DFT results

* CdPd2Ca2 (Immm, no. 71), element: Cd: r2SCAN, harmonic RMS displacement of Cd along one axis at 298 K (r2SCAN) 0.109 Å